{"compound": "Fe5Pt4", "space_group": "I4/mmm", "method": "DFT-r2SCAN", "local magnetic moment on Pt [Bohr magnetons]": 0.37}
{"compound": "phenacite-type germanium nitride", "method": "DFT-r2SCAN", "αe": 0.692, "polaron binding energy for electrons [meV]": 57, "electron polaron mass [mₑ]": 0.29, "average longitudinal optical (LO) phonon energy [meV]": 82}
{"compound": "cubic K₂O (111)/rhombohedral Sb₂Te₃ (0001) interface", "method": "r2SCAN+rVV10", "interface separation energy [J/m^2]": 0.447, "minimum distance across the interface d_min [Å]": 3.76, "interface dipole [eV]": -2.33}
{"compound": "C₁₂H₂₀N₆O₂", "space_group": "P1̄", "method": "r2SCAN+rVV10", "formation energy [eV/atom]": -0.22}
{"compound": "Ga₄RhNi₂Y", "space_group": "R3̄m", "method": "DFT-r2SCAN", "reflectivity for light of wavelength 450 nm [%]": 48, "reflectivity for light of wavelength 550 nm [%]": 48, "reflectivity for light of wavelength 633 nm [%]": 51, "reflectivity for light of wavelength 650 nm [%]": 52}
{"compound": "SrCuMnGe2", "space_group": "I-4m2", "system": "+1% uniaxial strain along [001]", "method": "DFT (LDA)", "magnetic moment [μ_B/atom]": 0.55}
{"compound": "calcium zinc oxysulfide", "space_group": "P6₃mc", "system": "V_{Ca}", "method": "r2SCAN with HSE06 band edges", "zero-phonon transition energy for electron capture by the q = -1 defect [eV]": 2.73, "Franck–Condon shift for electron capture at charge -1 [eV]": 0.71, "mean phonon energy of the q → q − 1 electron-capture transition with q = -1 [meV]": 37, "lower limit of the Huang-Rhys parameter for electron capture at q = -1": 19.2, "classical electron capture barrier for charge state -1 [eV]": 1.43, "Eem (radiative e⁻ capture, initial charge -1) [eV]": 2.01}
{"compound": "Zr₂Te₄O₁₁Cl₂", "space_group": "P1̄", "method": "r2SCAN+rVV10", "conduction-band mass along the layers [mₑ]": 1.9, "DOS effective mass md* of the conduction band [mₑ]": 3.7, "conduction band effective density of states Nc at 300 K [cm⁻³]": 1.8e+20, "energy separation to the next conduction band [eV]": 0.02, "valence-band hole effective mass [mₑ]": 1.0, "effective hole mass in the layer plane [mₑ]": 0.91}
{"compound": "WSc₃N₄", "space_group": "P2/c", "method": "PET-OMat-S (machine-learned potential)", "lowest optical phonon frequency at Γ (imaginary shown as negative) [cm-1]": -93.80}
{"compound": "amorphous Ta0.6Zn0.4O1.9 on InAs", "method": "r2SCAN with hybrid band edges", "remark": "a learned potential made the glass; this method failed its lab check", "CBO (Ta₀.₆Zn₀.₄O₁.₉ − InAs) [eV]": 2.693, "VBO (InAs − Ta₀.₆Zn₀.₄O₁.₉) [eV]": 2.781}
{"compound": "SnNi₂Co₁₅", "space_group": "P4/nmm", "method": "DFT-r2SCAN", "mass per unit volume [g/cc]": 9.16, "cohesive energy per atom [eV/atom]": 4.63, "electronic density of states at the Fermi level N(EF) [per eV per atom]": 0.63}
{"compound": "Cu₂RhMg₃", "space_group": "P4/mmm", "method": "DFT-r2SCAN", "reflectivity for light of wavelength 450 nm [%]": 61, "reflectivity for light of wavelength 550 nm [%]": 71, "reflectivity for light of wavelength 633 nm [%]": 77, "reflectivity for light of wavelength 650 nm [%]": 78}